DFT results

We ran GGA-PBEsol on Ag2Al2STe3 (C2) and found that its unit cell volume is 436.3 Å³, its number of formula units Z is 2 and its volume per atom is 27.27 Å³. When PtIrYSi<sub>2</sub> (P4/nmm, tetragonal) is calculated with GGA-PBE, the unit cell volume (Z = 2) is 170.2 Å³ and the volume per atom is 17.02 Å³. We ran PET-OMat-S (machine-learned potential) on Co3Ni3Sb2 (P4mm) and found that its unit cell volume is 101.9 Å³ and its number of atoms in the cell is 8. We ran r²SCAN on Y3SiS2 (Immm) and found that its unit cell volume is 271.4 Å³ and its number of formula units Z is 2. We ran MACE-MPA-0 (machine-learned potential) on TaIrRhIn (I-4m2) and found that its unit cell volume is 130.2 Å³, its number of atoms in the cell is 8 and its volume per atom is 16.28 Å³. When AlLuO<sub>3</sub> (R-3, rhombohedral) is calculated with GGA-PBEsol, the unit cell volume (hexagonal axes) is 2678 Å³ and the number of formula units Z is 48. When BiAgNa<sub>2</sub> (R3m, rhombohedral) is calculated with r²SCAN, the unit cell volume (hexagonal axes) is 311.9 Å³, the number of atoms in the cell is 12 and the volume per atom is 25.99 Å³. We ran rev-vdW-DF2 on GeTiO3 (R-3) and found that its unit cell volume (hexagonal axes, Z = 6) is 422.9 Å³. When GaGe<sub>3</sub>O<sub>6</sub> (Pmn2<sub>1</sub>, orthorhombic) is calculated with r²SCAN, the unit cell volume is 225.2 Å³ and the number of atoms in the cell is 20. We ran MACE-MPA-0 (machine-learned potential) on Gd3SbO7 (Cmcm) and found that its unit cell volume is 615.1 Å³ and its number of formula units Z is 4. When Al<sub>2</sub>Ru<sub>3</sub>Ta (P4/mmm, tetragonal) is calculated with MS0, the unit cell volume is 84.45 Å³ and the number of atoms in the cell is 6. When Ga<sub>2</sub>In<sub>2</sub>As<sub>3</sub>Sb (Amm2, orthorhombic) is calculated with GGA-PBEsol, the unit cell volume is 429.6 Å³ and the number of atoms in the cell is 16. When CoAgLiF<sub>4</sub> (P2, monoclinic) is calculated with PBE+U, the unit cell volume is 378.3 Å³ and the number of atoms in the cell is 28. We ran HSE on A15 PtCr<sub>3</sub> and found that its unit cell volume (Z = 2) is 97.56 Å³ and its volume per atom is 12.19 Å³. When UNa<sub>3</sub>Se<sub>4</sub> (Cmmm, orthorhombic) is calculated with r2SCAN+rVV10, the unit cell volume (16 atoms) is 403.0 Å³. We ran PET-MAD-S 1.6 (machine-learned potential) on Sr<sub>4</sub>Li<sub>4</sub>AsPBi<sub>2</sub> (P-6m2, hexagonal) and found that its unit cell volume (12 atoms) is 314.8 Å³ and its volume per atom is 26.23 Å³. We ran GGA-PBE on Ni<sub>16</sub>Ta<sub>6</sub>Si<sub>7</sub> (Fm-3m, cubic) and found that its unit cell volume (116 atoms) is 1415 Å³ and its volume per atom is 12.20 Å³. When HgY (Pm-3m, cubic) is calculated with LDA, the unit cell volume (2 atoms) is 47.72 Å³. We ran GAM on Ni8Li3ZnGe4 (I4/mmm) (remark: doubtful: it relaxed to a cell whose proportions differ from the given one's by over 8%) and found that its unit cell volume is 381.3 Å³ and its number of formula units Z is 2. We ran optB88-vdW on Sc3CoAl3Si2 (P-62m) and found that its unit cell volume is 148.5 Å³ and its number of formula units Z is 1. When Zr<sub>2</sub>N<sub>2</sub>O (I4/mmm, tetragonal) is calculated with MS0, the unit cell volume is 177.3 Å³, the number of atoms in the cell is 10 and the volume per atom is 17.73 Å³. We ran r²SCAN on Rb<sub>2</sub>O (P-6, hexagonal) and found that its unit cell volume is 645.6 Å³, its number of atoms in the cell is 27 and its volume per atom is 23.91 Å³. When PbSi<sub>2</sub>N<sub>4</sub> (I-42d, tetragonal) is calculated with GFN1-xTB (tight binding), the unit cell volume is 351.0 Å³ and the number of atoms in the cell is 28. We ran r²SCAN on Zn2TiO4 (P4322) and found that its unit cell volume is 302.1 Å³ and its number of atoms in the cell is 28.